- 4H-AlN, Be substituting for Al (BeAl), 2b position, fractional coordinates 1/3, 2/3, 0.25: r2SCAN with HSE06 band edges (remark: further charges may be stable) N_unpaired (q = 0) 1, N_unpaired (q = -1) 0.00
- Cd2SnSiP4 [I-4], Cd vacancy, site 2c at 0 0.5 0.25: r2SCAN with HSE06 band edges N_unpaired (q = -1) 1, N_unpaired (q = -2) 0.00
- tetragonal Ca2GeSiN4 [I-4], P substituting for Si (PSi): r2SCAN with HSE06 band edges N_unpaired (q = +1) 0.00, N_unpaired (q = 0) 1, N_unpaired (q = -1) 0.00, N_unpaired (q = -2) 1, N_unpaired (q = -3) 0.00
- Ge3O4 [P42/mbc], S on O's site, site 8g at 0.33 0.83 0.25: r2SCAN with HSE06 band edges (remark: further charges may be stable) N_unpaired (q = +1) 1, N_unpaired (q = 0) 0.00, N_unpaired (q = -1) 1, N_unpaired (q = -2) 0.00
- SrGa2Ge2O8 [P21/c], Ge on Ga's site, site 4e at 0.07 0.69 0.05: r2SCAN with HSE06 band edges N_unpaired (q = +1) 0.00, N_unpaired (q = 0) 1, N_unpaired (q = -1) 0.00
- orthorhombic ZnWO3F2 [Cmcm], Li substituting for Zn (LiZn): r2SCAN with HSE06 band edges (remark: further charges may be stable) N_unpaired (q = 0) 1, N_unpaired (q = -1) 0.00
- monoclinic Sr2Hf3O8 [C2/m], Sr-on-Hf antisite (SrHf), 4h site at (0, 0.26, 0.5): r2SCAN with HSE06 band edges N_unpaired (q = -1) 1, N_unpaired (q = -2) 0.00
- monoclinic K3BAs2 [C2/c], Fe substituting for K (FeK), at (0.2, 0.45, 0.98), Wyckoff 8f: r2SCAN+rVV10 with HSE06 band edges N_unpaired (q = +1) 4, N_unpaired (q = 0) 3, N_unpaired (q = -1) 2